r²SCAN+U with the gap of HSE06, with independent particles predicts that rhombohedral nickel dioxide [R-3m, #166] has an extinction coefficient k of the film at 365 nm of 1.08 and an index of refraction of the film at 365 nm of 4.38.
r²SCAN+U with the gap of HSE06, with independent particles predicts that monoclinic Ca2MnTiO6 [P21/c, #14] has an extinction coefficient k of the film at 365 nm of 0.25 and an index of refraction of the film at 365 nm of 3.03.
r²SCAN with the gap of HSE06, with independent particles gives tetragonal BaLa2Sc2O7 [P42/mnm, #136] an extinction coefficient k of the film at 365 nm of 0.00 and an index of refraction of the film at 365 nm of 2.13.
r²SCAN, with independent particles gives orthorhombic yttrium nickelate [Pnma, #62] an extinction coefficient k of the film at 365 nm of 1.02 and an index of refraction of the film at 365 nm of 1.88.